At the r²SCAN+U level, ZnNi3O4 [Pm-3m] shows a maximum zone-center phonon frequency without the nonanalytic correction of 478 cm-1, a fraction of the total IR intensity in the strongest line of 96 %, a maximum IR mode intensity of 4388 km/mol per formula unit, a volume-normalized sum of all IR mode intensities of 61.81 km/mol per Å³ and a frequency ω of the phonon with the highest infrared intensity of 362 cm-1.